DFT results

AgCu2AsTe4 (Pmn2_1) by r²SCAN → lowest q = 0 optical phonon frequency ν_opt (minus sign if imaginary) 31.53 cm⁻¹
ordered Nb0.5Ta0.5Mo2 (Cmm2) by r²SCAN → lowest q = 0 optical phonon frequency ν_opt (minus sign if imaginary) 65.08 cm⁻¹
TaTiN2 (Pmc2_1) by PET-OMAD-S (machine-learned potential) → lowest q = 0 optical phonon frequency ν_opt (minus sign if imaginary) 66.86 cm⁻¹
Ba2SrZnS4 (Cmmm) by PET-OMat-S (machine-learned potential) → lowest q = 0 optical phonon frequency ν_opt (minus sign if imaginary) -133.0 cm⁻¹
YRuGe3 (I4mm) by PBEsol → lowest q = 0 optical phonon frequency ν_opt (minus sign if imaginary) 100.2 cm⁻¹
H2As2ZrO6 (P-3m1) by LDA → lowest q = 0 optical phonon frequency ν_opt (minus sign if imaginary) -116.7 cm⁻¹
Ga2AlB2Sb5 (R3m) by MACE-MPA-0 (machine-learned potential) → lowest q = 0 optical phonon frequency ν_opt (minus sign if imaginary) 33.41 cm⁻¹
ScBrI2 (C2/m), external pressure of 1.5 GPa by LDA → lowest q = 0 optical phonon frequency ν_opt (minus sign if imaginary) 45.28 cm⁻¹
Nb2Fe (P-3m1) by MACE-MPA-0 (machine-learned potential) → lowest q = 0 optical phonon frequency ν_opt (minus sign if imaginary) 153.2 cm⁻¹
chalcopyrite CuGaSe2, (100) in-plane biaxial strain of +1%, no out-of-plane cell relaxation by HSE06 → lowest q = 0 optical phonon frequency ν_opt (minus sign if imaginary) 64.98 cm⁻¹
Ta3NbRh4 (I4/mmm) by HSE12s → lowest q = 0 optical phonon frequency ν_opt (minus sign if imaginary) 71.78 cm⁻¹
CaGa2O4 (Cmcm), on the lattice of CaIn2O4 by PBEsol → lowest q = 0 optical phonon frequency ν_opt (minus sign if imaginary) -257.5 cm⁻¹, direction-averaged optical dielectric constant 5.190, long-wavelength index of refraction (isotropic average) 2.278; vs experiment: unstrained CaGa2O4 (phase not stated): refractive index = 1.751 (at 589 nm, least principal value)
C6H4ClNO2 (P1), external pressure of 3 GPa by r2SCAN+D3(BJ) → lowest q = 0 optical phonon frequency ν_opt (minus sign if imaginary) 90.06 cm⁻¹
Cu2GeTe3 (Imm2), ε_[001] = -1.5%, uniaxial by r²SCAN → lowest q = 0 optical phonon frequency ν_opt (minus sign if imaginary) 48.48 cm⁻¹
CsKPdC2 (P3m1), on the lattice of RbKPdC2 by PBEsol → lowest q = 0 optical phonon frequency ν_opt (minus sign if imaginary) 39.54 cm⁻¹
1T-TaS2 by r2SCAN+D3(BJ) → lowest q = 0 optical phonon frequency ν_opt (minus sign if imaginary) 223.8 cm⁻¹
La4Zn3Ga (R-3m) by PBEsol → lowest q = 0 optical phonon frequency ν_opt (minus sign if imaginary) 61.88 cm⁻¹
PtCu3 (R-3m), on the lattice of PtNi3 by EAM (force field) → lowest q = 0 optical phonon frequency ν_opt (minus sign if imaginary) 63.06 cm⁻¹
VIr3 (Pm-3m), external pressure of 3 GPa by BEEF-vdW → lowest q = 0 optical phonon frequency ν_opt (minus sign if imaginary) 119.0 cm⁻¹
YLuPBiO8 (I-4m2) by r²SCAN → lowest q = 0 optical phonon frequency ν_opt (minus sign if imaginary) 37.99 cm⁻¹, direction-averaged optical dielectric constant 3.943, long-wavelength index of refraction (isotropic average) 1.986
Ni6HfAl (P-6m2) by HSE06 → lowest q = 0 optical phonon frequency ν_opt (minus sign if imaginary) 99.16 cm⁻¹
BaRuNiGe2 (I-4m2) by HSE06 → lowest q = 0 optical phonon frequency ν_opt (minus sign if imaginary) 94.02 cm⁻¹
In2Ga4NP4As (P1), (100) in-plane biaxial strain of -0.5% by PBEsol → lowest q = 0 optical phonon frequency ν_opt (minus sign if imaginary) 62.21 cm⁻¹
full-Heusler TaFe2Al, external pressure of 4 GPa by r²SCAN → lowest q = 0 optical phonon frequency ν_opt (minus sign if imaginary) 229.6 cm⁻¹, average lattice thermal conductivity at 300 K 38.00 W m-1 K-1, isotopically pure lattice thermal conductivity κ_pure at 300 K, averaged over x, y and z 38.54 W m-1 K-1
D022 VNi3, (001) in-plane biaxial strain of +1.5% by PBEsol → lowest q = 0 optical phonon frequency ν_opt (minus sign if imaginary) 207.9 cm⁻¹
Ta4Nb3 (I4/mmm) by MACE-MPA-0 (machine-learned potential) → lowest q = 0 optical phonon frequency ν_opt (minus sign if imaginary) 38.90 cm⁻¹
Te2Se (P6_3mc) by rVV10 → lowest q = 0 optical phonon frequency ν_opt (minus sign if imaginary) 22.58 cm⁻¹
V3PtB4 (Pmmm) by PET-OMat-S (machine-learned potential) → lowest q = 0 optical phonon frequency ν_opt (minus sign if imaginary) 116.1 cm⁻¹
MoCl6 (P-31m), at 2 GPa by PET-OMAD-S+D3(BJ) (machine-learned potential) → lowest q = 0 optical phonon frequency ν_opt (minus sign if imaginary) 96.15 cm⁻¹
AlGaSnI6 (R3), +1% uniaxial strain along [1-100] by HSE06+D3(BJ) → lowest q = 0 optical phonon frequency ν_opt (minus sign if imaginary) 25.17 cm⁻¹
Al3BN2As2 (Cm) by PET-OMat-S (machine-learned potential) → lowest q = 0 optical phonon frequency ν_opt (minus sign if imaginary) 105.5 cm⁻¹
CsBe4As3 (P4/mmm) by PBEsol → lowest q = 0 optical phonon frequency ν_opt (minus sign if imaginary) 57.75 cm⁻¹